Computed values

SnHg4S2Te3 (Cm) by r2SCAN-L -> unit cell volume 589.5 Å³, number of formula units Z 2
tetragonal Nb₂Mo (I4/mmm, No. 139) by r2SCAN+rVV10 -> cell volume V 101.9 Å³, number of atoms in the cell 6
Mg4Ag3Bi (P4/mmm) by r²SCAN -> unit cell volume 160.6 Å³, number of formula units Z 1
monoclinic Fr₃YLu₂S₆ (C2/m, No. 12) by PBEsol -> cell volume V 668.5 Å³, number of atoms in the cell 24
YCoO3 (Pnma) by r2SCAN+U -> unit cell volume 205.0 Å³, number of atoms in the cell 20
Ruddlesden-Popper Sr2TiO4 (I4/mmm) by vdW-DF3-opt2 -> unit-cell volume 189.6 Å³, number of formula units Z 2
trigonal PmTiSbO₆ (P312, No. 149) by HSE06 -> unit cell volume (Z = 1) 117.4 Å³
cubic Li₂PtSb (F-43m, No. 216) by WC -> unit cell volume 251.1 Å³, number of atoms in the cell 16, volume per atom 15.69 Å³